Within TM, LaRh2Si2N (I4/mmm) is found to have a density of states within about 0.4 eV of the Fermi energy of 0.396 states/eV per atom.

Within r2SCAN meta-GGA, TaAs2BiO10 (Fmm2) (at 8 GPa) is found to have a density of states within about 0.4 eV of the Fermi energy of 0.070 states/eV per atom.

Within DFT (PBEsol), a Sr atom occupying a Ba lattice site (7-fold site) in Ba3Zn3Ga (P-1) (1/12 substitution) is found to have a density of states within about 0.4 eV of the Fermi energy of 0.818 states/eV per atom.

Within HSE06 hybrid DFT, BaCuSn (P-6m2) is found to have a density of states within about 0.4 eV of the Fermi energy of 0.526 states/eV per atom.

Within mBEEF, a Fe atom occupying a Ti lattice site in Ti3NbN4 (Pm-3m) (1/12 substitution) is found to have a density of states within about 0.4 eV of the Fermi energy of 0.443 states/eV per atom, a spin polarization around the Fermi energy of -6.77 % and a largest local spin magnetic moment μ_spin of 3.352 μB.

Within DFT (PBEsol), SrMo3W3S8 (P1) is found to have a density of states within about 0.4 eV of the Fermi energy of 0.512 states/eV per atom and a ΔH_mix relative to SrMo6S8 (R-3) and SrW6S8 (R-3) of -5.946 meV atom⁻¹.

ReMoB4 (Cm) was studied in DFT (PBEsol), where its density of states within about 0.4 eV of the Fermi energy equals 0.247 states/eV per atom.

Within DFT (PBEsol), La2Ag3Al (Fmmm) is found to have a density of states within about 0.4 eV of the Fermi energy of 0.738 states/eV per atom.

TaHf2AlB8 (P6/mmm) (using the TaNb2AlB8 cell parameters) was studied in HISS+SOC, where its density of states within about 0.4 eV of the Fermi energy equals 0.123 states/eV per atom.

HfTaV2S8 (P2/m) was studied in DFT-LDA, where its density of states within about 0.4 eV of the Fermi energy equals 0.597 states/eV per atom, its spin polarization around the Fermi energy equals 44.81 % and its largest local spin magnetic moment μ_spin equals 1.015 μB.

zirconium dialuminide (P6/mmm) was studied in TM, where its density of states within about 0.4 eV of the Fermi energy equals 0.449 states/eV per atom.

Within HSE12, PdRh3Ni4As2P2 (Amm2) is found to have a density of states within about 0.4 eV of the Fermi energy of 0.230 states/eV per atom.

Within HSE06 hybrid DFT, a neutral Sn-on-Ag antisite (site 6 of 7) in AuAg12Sn3 (Amm2) (32-atom cell) is found to have a density of states within about 0.4 eV of the Fermi energy of 0.241 states/eV per atom.

Within HSE12s, Fe5Ni6Si (C2/m) is found to have a density of states within about 0.4 eV of the Fermi energy of 0.257 states/eV per atom, a spin polarization around the Fermi energy of -17.11 % and a largest local spin magnetic moment μ_spin of 3.523 μB.

A Ti atom occupying a Sc lattice site (8-fold site) in Sc5Ge3 (P6_3/mcm) (1/20 substitution) was studied in r2SCAN meta-GGA, where its density of states within about 0.4 eV of the Fermi energy equals 0.626 states/eV per atom.

Hf2ZrSnSe8 (C2/m) was studied in SOGGA, where its density of states within about 0.4 eV of the Fermi energy equals 0.217 states/eV per atom.

Ti3CoIr2Al6 (Cmmm) (at 20 GPa) was studied in OFR2, where its density of states within about 0.4 eV of the Fermi energy equals 0.579 states/eV per atom.

Within r2SCAN meta-GGA, W2GeSi3 (P4/nmm) is found to have a density of states within about 0.4 eV of the Fermi energy of 0.127 states/eV per atom.

YPd2Bi (P4/mmm) was studied in DFT (PBEsol), where its density of states within about 0.4 eV of the Fermi energy equals 0.517 states/eV per atom.

A neutral Ru antisite on the Ir site in Hf3Ru2Ir (P4/mmm) (24-atom supercell) was studied in revTPSS, where its density of states within about 0.4 eV of the Fermi energy equals 0.506 states/eV per atom.

A neutral O monovacancy in Ba2CaBiO6 (R-3) (30-atom supercell) was studied in HSE06 hybrid DFT, where its density of states within about 0.4 eV of the Fermi energy equals 0.563 states/eV per atom.

Within optPBE-vdW, Pd12Ag3Ga (P4/mmm) is found to have a density of states within about 0.4 eV of the Fermi energy of 0.937 states/eV per atom.

A neutral As monovacancy in ThAsS (P4/nmm) (24-atom supercell) was studied in SG4 (remark: doubtful), where its density of states within about 0.4 eV of the Fermi energy equals 0.413 states/eV per atom.

Ti7VCN7 (R3m) was studied in r2SCAN meta-GGA, where its density of states within about 0.4 eV of the Fermi energy equals 0.430 states/eV per atom.

Within DFT (PBEsol), Hg substituting for Al (site 1 of 2) in CuAl3 (I4/mmm) (1 in 24) is found to have a density of states within about 0.4 eV of the Fermi energy of 0.364 states/eV per atom.

Within rev-vdW-DF2, a Sr atom occupying a Ca lattice site in Ca2Rh3Pt (R-3m) (1/8 substitution) is found to have a density of states within about 0.4 eV of the Fermi energy of 0.867 states/eV per atom.

A neutral Ni monovacancy (next to 4 Mn, 4 Ni and 4 Pt) in Mn2FePt2Ni7 (Cmmm) (24-atom supercell) was studied in r2SCAN meta-GGA, where its density of states within about 0.4 eV of the Fermi energy equals 0.615 states/eV per atom, its spin polarization around the Fermi energy equals -37.62 %, its net spin magnetisation per cell equals 31.86 μB and its largest local spin magnetic moment μ_spin equals 3.845 μB.

Within r2SCAN meta-GGA, Co4Ni4AsP3 (I4mm) (at 10 GPa) is found to have a density of states within about 0.4 eV of the Fermi energy of 0.326 states/eV per atom.

Within DFT (PBEsol), CrPd2Au (P4/mmm) is found to have a density of states within about 0.4 eV of the Fermi energy of 0.910 states/eV per atom, a spin polarization around the Fermi energy of 74.57 % and a largest local spin magnetic moment μ_spin of 3.164 μB.

Within LAK, HfZrCTe (P-3m1) is found to have a density of states within about 0.4 eV of the Fermi energy of 0.242 states/eV per atom.

Within HSE06 hybrid DFT, Pt substituting for Pd in WPdNi6 (P4/mmm) (1 in 4) is found to have a density of states within about 0.4 eV of the Fermi energy of 0.378 states/eV per atom.

MgNi (P6_3/mmc) was studied in r2SCAN+rVV10, where its density of states within about 0.4 eV of the Fermi energy equals 0.720 states/eV per atom.